Computed values

Formula, Space group, System, Method, Result
NbCu2Al, #194, -, r²SCAN, density of states within about 0.2 eV of the Fermi level 0.294 states/eV per atom
tantalum monoboride, #63, -, GGA-PBEsol, density of states within about 0.2 eV of the Fermi level 0.210 states/eV per atom; mean Fermi velocity 6.586 10⁵ m/s
HfZrTiTe6, #8, -, HSE06+D3(BJ), density of states within about 0.2 eV of the Fermi level 0.176 states/eV per atom
PdGa3Sn, P21/m, "(010) surface, 3.9 Å film", r2SCAN+SOC, density of states within about 0.2 eV of the Fermi level 0.332 states/eV per atom
MnPt2Al, -, "slab model of the (110) surface, about 12 Å thick, with zinc in place of the outermost aluminum", GGA-PBEsol, density of states within about 0.2 eV of the Fermi level 0.460 states/eV per atom; spin polarisation near the Fermi level -25.79 %; largest spin moment on one atom 4.144 μB
HfTiV4, F-43m, -, r2SCAN+D3(BJ)-ATM, density of states within about 0.2 eV of the Fermi level 2.413 states/eV per atom
Ti4AuAsN2(11-20), #187, film 7.7 angstroms in thickness, HSE, density of states within about 0.2 eV of the Fermi level 0.319 states/eV per atom
ZnCu3, #225, -, GGA-PBEsol, density of states within about 0.2 eV of the Fermi level 0.291 states/eV per atom; mean Fermi velocity 11.63 10⁵ m/s